CaGa₄Pt₆Sr (#191) | SevenNet-0 (machine-learned potential) | unit cell volume (12 atoms) 224.0 Å³ | volume per atom 18.67 Å³
Ba₂O₆RuSc (#225) | DFT-r2SCAN (remark: not the ground state) | unit cell volume 539.7 Å³ | number of formula units Z 4 | volume per atom 13.49 Å³
MoRh₂Zn (#47) | DFT-r2SCAN | volume of the conventional unit cell (Z = 1) 56.22 Å³
KLiMgSe₂ (#119) | DFT-r2SCAN | unit cell volume 250.5 Å³ | number of formula units Z 2
F₅RbXe (#36) | DFT-r2SCAN | cell volume (28 atoms) 597.8 Å³
BiCsSTe (#160) | DFT (LDA) | cell volume (hexagonal axes, Z = 3) 403.7 Å³
BIn₂N₇Sc₄ (#107) | DFT-PBEsol | cell volume (28 atoms) 312.5 Å³
Cr₃NRh (#221) | DFT (LDA) | cell volume V 52.15 Å³ | number of formula units Z 1